Simulation summary

| compound | space group | method | result |
|---|---|---|---|
| CrNi6Ga | P4/mmm | DFT (r2SCAN) | imaginary part of the interband dielectric function at 0.5 eV 49; imaginary part of the interband dielectric function at 0.75 eV 59; imaginary part of the interband dielectric function at 1 eV 69; imaginary part of the interband dielectric function at 1.25 eV 58; imaginary part of the interband dielectric function at 1.5 eV 44; imaginary part of the interband dielectric function at 2 eV 31 |
| Ba4AuSb2 | R-3m | r²SCAN+rVV10 | imaginary part of the interband dielectric function at 3 eV 13; imaginary part of the interband dielectric function at 5 eV 7.3 |
| Mg2CrH6 | Fm-3m | DFT (r2SCAN) | imaginary part of the interband dielectric function at 3 eV 1.8; imaginary part of the interband dielectric function at 5 eV 2.2 |
| Ca2Pt2Al3 | C2/m | DFT (r2SCAN) | imaginary part of the interband dielectric function at 3 eV 8.2; imaginary part of the interband dielectric function at 5 eV 6.3 |
| ordered ZrGe0.25Si0.75 | Pm | DFT (r2SCAN) | imaginary part of the interband dielectric function at 0.5 eV 63; imaginary part of the interband dielectric function at 0.75 eV 50; imaginary part of the interband dielectric function at 1 eV 37; imaginary part of the interband dielectric function at 1.25 eV 31; imaginary part of the interband dielectric function at 1.5 eV 26; imaginary part of the interband dielectric function at 2 eV 18 |
| LaAuSn2 | P2_1/m | DFT (r2SCAN) | imaginary part of the interband dielectric function at 0.5 eV 45; imaginary part of the interband dielectric function at 0.75 eV 35; imaginary part of the interband dielectric function at 1 eV 36; imaginary part of the interband dielectric function at 1.25 eV 35; imaginary part of the interband dielectric function at 1.5 eV 28; imaginary part of the interband dielectric function at 2 eV 24 |
| Sc5HfNi6 | Immm | DFT (r2SCAN) | imaginary part of the interband dielectric function at 0.5 eV 15; imaginary part of the interband dielectric function at 0.75 eV 14; imaginary part of the interband dielectric function at 1 eV 15; imaginary part of the interband dielectric function at 1.25 eV 9.5; imaginary part of the interband dielectric function at 1.5 eV 7.2; imaginary part of the interband dielectric function at 2 eV 7.1 |
| La3NiAl4 | Pmmn | DFT (r2SCAN) | imaginary part of the interband dielectric function at 0.5 eV 57; imaginary part of the interband dielectric function at 0.75 eV 48; imaginary part of the interband dielectric function at 1 eV 33; imaginary part of the interband dielectric function at 1.25 eV 29; imaginary part of the interband dielectric function at 1.5 eV 28; imaginary part of the interband dielectric function at 2 eV 23 |
| TmWC2 | Pnma | DFT (r2SCAN) | imaginary part of the interband dielectric function at 3 eV 14; imaginary part of the interband dielectric function at 5 eV 8.4 |
| SrGa3Al4 | P4/mmm | DFT (r2SCAN) | imaginary part of the interband dielectric function at 0.5 eV 33; imaginary part of the interband dielectric function at 0.75 eV 22; imaginary part of the interband dielectric function at 1 eV 28; imaginary part of the interband dielectric function at 1.25 eV 41; imaginary part of the interband dielectric function at 1.5 eV 38; imaginary part of the interband dielectric function at 2 eV 29 |
| Sc2Pd3Au4 | C2/m | DFT (r2SCAN) | imaginary part of the interband dielectric function at 3 eV 18; imaginary part of the interband dielectric function at 5 eV 7.0 |
| ordered Mg1.5Zn0.5Cu | P4/mmm | DFT (r2SCAN) | imaginary part of the interband dielectric function at 0.5 eV 33; imaginary part of the interband dielectric function at 0.75 eV 32; imaginary part of the interband dielectric function at 1 eV 22; imaginary part of the interband dielectric function at 1.25 eV 34; imaginary part of the interband dielectric function at 1.5 eV 48; imaginary part of the interband dielectric function at 2 eV 13 |
| IrTeSe | P3m1 | r²SCAN+rVV10 | imaginary part of the interband dielectric function at 0.5 eV 32; imaginary part of the interband dielectric function at 0.75 eV 30; imaginary part of the interband dielectric function at 1 eV 38; imaginary part of the interband dielectric function at 1.25 eV 22; imaginary part of the interband dielectric function at 1.5 eV 11; imaginary part of the interband dielectric function at 2 eV 8.1 |
| Y12Ni6Te | Im-3 | DFT (r2SCAN) | imaginary part of the interband dielectric function at 0.5 eV 45; imaginary part of the interband dielectric function at 0.75 eV 46; imaginary part of the interband dielectric function at 1 eV 34; imaginary part of the interband dielectric function at 1.25 eV 37; imaginary part of the interband dielectric function at 1.5 eV 17; imaginary part of the interband dielectric function at 2 eV 17 |
| YCu8Ga4 | I4/mmm | DFT (r2SCAN) | imaginary part of the interband dielectric function at 3 eV 11; imaginary part of the interband dielectric function at 5 eV 7.3 |
| Ru4Al13 | C2/m | DFT (r2SCAN) | imaginary part of the interband dielectric function at 0.5 eV 31; imaginary part of the interband dielectric function at 0.75 eV 16; imaginary part of the interband dielectric function at 1 eV 10; imaginary part of the interband dielectric function at 1.25 eV 9.8; imaginary part of the interband dielectric function at 1.5 eV 9.7; imaginary part of the interband dielectric function at 2 eV 11 |
| AgAsSe | P2_1 | DFT (r2SCAN) | imaginary part of the interband dielectric function at 0.5 eV 2.5; imaginary part of the interband dielectric function at 0.75 eV 2.3; imaginary part of the interband dielectric function at 1 eV 3.5; imaginary part of the interband dielectric function at 1.25 eV 3.3; imaginary part of the interband dielectric function at 1.5 eV 4.7; imaginary part of the interband dielectric function at 2 eV 7.1 |
| TaMnRuIr | F-43m | DFT (r2SCAN) | imaginary part of the interband dielectric function at 3 eV 27; imaginary part of the interband dielectric function at 5 eV 12 |
| Au6Zn2In | C2/m | DFT (r2SCAN) | imaginary part of the interband dielectric function at 0.5 eV 113; imaginary part of the interband dielectric function at 0.75 eV 55; imaginary part of the interband dielectric function at 1 eV 44; imaginary part of the interband dielectric function at 1.25 eV 37; imaginary part of the interband dielectric function at 1.5 eV 24; imaginary part of the interband dielectric function at 2 eV 10 |
| Sr3Ni4Si4 | Immm | DFT (r2SCAN) | imaginary part of the interband dielectric function at 3 eV 6.7; imaginary part of the interband dielectric function at 5 eV 6.5 |
| BaRhZn2In | P4/mmm | DFT (r2SCAN) | imaginary part of the interband dielectric function at 0.5 eV 7.1; imaginary part of the interband dielectric function at 0.75 eV 6.8; imaginary part of the interband dielectric function at 1 eV 12; imaginary part of the interband dielectric function at 1.25 eV 8.3; imaginary part of the interband dielectric function at 1.5 eV 7.2; imaginary part of the interband dielectric function at 2 eV 13 |
| La2PdPtAl2 | Pmc2_1 | DFT (r2SCAN) | imaginary part of the interband dielectric function at 0.5 eV 59; imaginary part of the interband dielectric function at 0.75 eV 49; imaginary part of the interband dielectric function at 1 eV 45; imaginary part of the interband dielectric function at 1.25 eV 39; imaginary part of the interband dielectric function at 1.5 eV 29; imaginary part of the interband dielectric function at 2 eV 17 |
| SrPdSnSi2 | I4mm | DFT (r2SCAN) | imaginary part of the interband dielectric function at 3 eV 16; imaginary part of the interband dielectric function at 5 eV 6.8 |
| Hf2PdCu | P4/mmm | DFT (r2SCAN) | imaginary part of the interband dielectric function at 0.5 eV 78; imaginary part of the interband dielectric function at 0.75 eV 75; imaginary part of the interband dielectric function at 1 eV 43; imaginary part of the interband dielectric function at 1.25 eV 25; imaginary part of the interband dielectric function at 1.5 eV 20; imaginary part of the interband dielectric function at 2 eV 11 |
| Mg2TiNbN4 | P2/m | DFT (r2SCAN) | imaginary part of the interband dielectric function at 0.5 eV 2.4; imaginary part of the interband dielectric function at 0.75 eV 1.7; imaginary part of the interband dielectric function at 1 eV 0.34; imaginary part of the interband dielectric function at 1.25 eV 0.13; imaginary part of the interband dielectric function at 1.5 eV 0.16; imaginary part of the interband dielectric function at 2 eV 0.76 |
| Ag5Al7 | Amm2 | DFT (r2SCAN) | imaginary part of the interband dielectric function at 0.5 eV 158; imaginary part of the interband dielectric function at 0.75 eV 93; imaginary part of the interband dielectric function at 1 eV 69; imaginary part of the interband dielectric function at 1.25 eV 52; imaginary part of the interband dielectric function at 1.5 eV 34; imaginary part of the interband dielectric function at 2 eV 23 |
| Au3InSn2 | I4/mmm | DFT (r2SCAN) | imaginary part of the interband dielectric function at 0.5 eV 59; imaginary part of the interband dielectric function at 0.75 eV 35; imaginary part of the interband dielectric function at 1 eV 25; imaginary part of the interband dielectric function at 1.25 eV 21; imaginary part of the interband dielectric function at 1.5 eV 24; imaginary part of the interband dielectric function at 2 eV 19 |
| La2Pd2Pt4P | I4/mmm | DFT (r2SCAN) | imaginary part of the interband dielectric function at 0.5 eV 38; imaginary part of the interband dielectric function at 0.75 eV 53; imaginary part of the interband dielectric function at 1 eV 33; imaginary part of the interband dielectric function at 1.25 eV 23; imaginary part of the interband dielectric function at 1.5 eV 24; imaginary part of the interband dielectric function at 2 eV 12 |
| BaNi4P2 | R-3m | DFT (r2SCAN) | imaginary part of the interband dielectric function at 0.5 eV 41; imaginary part of the interband dielectric function at 0.75 eV 21; imaginary part of the interband dielectric function at 1 eV 21; imaginary part of the interband dielectric function at 1.25 eV 16; imaginary part of the interband dielectric function at 1.5 eV 15; imaginary part of the interband dielectric function at 2 eV 11 |
| Y2Co2Ga | Immm | DFT (r2SCAN) | imaginary part of the interband dielectric function at 0.5 eV 36; imaginary part of the interband dielectric function at 0.75 eV 25; imaginary part of the interband dielectric function at 1 eV 25; imaginary part of the interband dielectric function at 1.25 eV 28; imaginary part of the interband dielectric function at 1.5 eV 25; imaginary part of the interband dielectric function at 2 eV 20 |
| La2Ir5AlB2 | P4/mbm | DFT (r2SCAN) | imaginary part of the interband dielectric function at 0.5 eV 48; imaginary part of the interband dielectric function at 0.75 eV 42; imaginary part of the interband dielectric function at 1 eV 26; imaginary part of the interband dielectric function at 1.25 eV 17; imaginary part of the interband dielectric function at 1.5 eV 17; imaginary part of the interband dielectric function at 2 eV 17 |
| V4GaAl4 | I4/mmm | DFT (r2SCAN) | imaginary part of the interband dielectric function at 3 eV 20; imaginary part of the interband dielectric function at 5 eV 11 |